Computed values

Sr10(PO4)6S [P-3], valence-band holes; HSE06 + SOC (remark: The holes are so heavy that they may hop rather than move in bands, which the calculation assumes); highest power factor over relaxation time (300 K): 2.1 ×10¹⁰ W/(m K² s); highest power factor over relaxation time (600 K): 1.3 ×10¹⁰ W/(m K² s); highest power factor over relaxation time (900 K): 0.95 ×10¹⁰ W/(m K² s)